PtY<sub>6</sub>Se<sub>3</sub>S<sub>2</sub> (C2/m) / r2SCAN / first-neighbor distance r(Y–Pt) 2.76 Å / first-neighbor distance r(Y–S) 2.76 Å / first-neighbor distance r(Y–Se) 2.88 Å
Co<sub>2</sub>LaB<sub>2</sub> (I4/mmm) / revTPSS / formation enthalpy -0.5 eV atom⁻¹
a-S<sub>0.48</sub>Te<sub>0.47</sub>Ge<sub>0.05</sub> / r2SCAN+rVV10 (remark: a learned potential made the glass) / density (d) 4.255 g/cc / Young's modulus 16.9 GPa / average coordination number 2.24 / mean nearest-neighbour bond distance 2.485 Å / energy of formation from the elements 0.0762 eV atom⁻¹
MoSb2O6 (P-1) / HSE06 / calculated energy band gap 2.4 eV
LaSr<sub>2</sub>NaS<sub>4</sub> (P2/m) / r2SCAN+rVV10 / electron effective mass 0.53 m0
Co<sub>2</sub>LaSb<sub>2</sub> (P4/nmm) / r2SCAN / first-neighbor distance r(Co–Sb) 2.52 Å / first-neighbor distance r(La–Co) 3.28 Å
InCu<sub>3</sub>Y<sub>4</sub> (Pmm2) / r2SCAN / number of 4d electrons per yttrium atom in filled states 2.1 / yttrium 4d band centre (filled states only, Fermi level at zero) -1.70 eV / number of 3d electrons per copper atom in filled states 9.7 / copper 3d band centre (filled states only, Fermi level at zero) -3.21 eV / number of 5s electrons per indium atom in filled states 1.2 / indium 5s band centre (filled states only, Fermi level at zero) -5.80 eV
Na<sub>3</sub>SbS<sub>4</sub> (I-43m), electrons in the conduction band / r2SCAN + spin-orbit coupling / Seebeck coefficient α for a doping density of 1e+18/cm³ at room temperature -503 μV/K / Seebeck coefficient α for a doping density of 1e+19/cm³ at room temperature -309 μV/K / Seebeck coefficient α for a doping density of 1e+20/cm³ at room temperature -146 μV/K / Seebeck coefficient α for a doping density of 1e+21/cm³ at room temperature -77 μV/K
ScCuAuZn (F-43m) / r2SCAN / first-neighbor distance r(Cu–Zn) 2.75 Å / first-neighbor distance r(Sc–Au) 2.75 Å / first-neighbor distance r(Sc–Cu) 2.75 Å
Al<sub>8</sub>ZrSc<sub>3</sub> (R3m) / r2SCAN / volume per atom 18 Å³ per atom
Ru<sub>4</sub>O<sub>3</sub>F<sub>9</sub> (P1) / r2SCAN / elastic tensor component C<sub>45</sub> -5.4 GPa / elastic tensor component C<sub>46</sub> 5.7 GPa / elastic tensor component C<sub>56</sub> -39.5 GPa
In2Ga2NAs3 (P3m1) / SCAN / DOS near E<sub>F</sub> (about ±0.2 eV) 0.127 states/eV per atom
Co<sub>2</sub>NaAs<sub>3</sub>O<sub>10</sub> (P-1) / r2SCAN+U / Curie-Weiss temperature θ<sub>CW</sub> -10 K
C<sub>6</sub>H<sub>5</sub>CuN<sub>4</sub>O<sub>2</sub>S (P2<sub>1</sub>/c) / r2SCAN / r2SCAN band gap without spin-orbit coupling 1.03 eV
CrBaKCl<sub>6</sub> (P-31c) / r2SCAN+U+rVV10 / ΔE<sub>hull</sub> 79 meV atom⁻¹ / theoretical density 2.79 g/cc
IrSF (R3m) / r2SCAN + spin-orbit coupling / bandgap (r2SCAN, SOC included) 1.18 eV